At the DFT (PBE) level, Y2CoGa8 [P4/mmm] shows a unit cell volume of 201.0 Å³ and a number of atoms in the cell of 11.
According to BEEF-vdW, Si<sub>2</sub>S<sub>3</sub>Se [P1] has a conventional cell volume of 175.2 Å³, a number of formula units Z of 1 and a volume per atom of 29.20 Å³.
At the DFT (PBE) level, Pb<sub>2</sub>HfZrO<sub>6</sub> [Fm-3m] shows a unit-cell volume (40 atoms) of 581.4 Å³.
At the r2SCAN+rVV10 level, Rb3Au2TlBi2 [Pm] shows a volume of the conventional unit cell (Z = 1) of 286.2 Å³ and a volume per atom of 35.78 Å³.